When Na2LiInBr4 [Cmcm] is calculated with r2SCAN+rVV10 shifted to the HSE06 gap, the n (E ∥ a, λ = 589 nm) is 1.96, the refractive index n along [010] at λ = 589 nm is 1.96 and the refractive index n in the crystallographic c direction at λ = 589 nm is 1.93. When Rb2LiBO3 [C2] is calculated with r2SCAN+SOC, the energy separation of the spin-split valence bands is 3 meV and the conduction-band spin splitting is 0.00 meV. When In7P4As2Sb [R3m] is calculated with DFT (PBEsol), the formation enthalpy is -0.2 eV/atom. When a 2D slab of BiSeI [P21/m] (1 ML) is calculated with PET-OMat-S+D3(BJ) (machine-learned potential), the formation enthalpy is -0.5 eV/atom.